DFT results

Calculations on potassium aluminum indium telluride (K2AlInTe4) (space group #121) with DFT (LDA) yield a unit cell volume of 496.2 Å³ and a number of formula units Z of 2.
Calculations on MnWF6 (space group R-3) with r2SCAN+U yield a unit cell volume (hexagonal axes, 24 atoms) of 343.0 Å³ and a volume per atom of 14.29 Å³.
With PET-MAD-S 1.6 (machine-learned potential), we obtain for IrRh (space group Pmmm) a unit cell volume (Z = 3) of 84.06 Å³.
Calculations on SbNbO4 (space group P21/c) with DFT-r2SCAN yield a unit cell volume of 336.3 Å³ and a number of atoms in the cell of 24.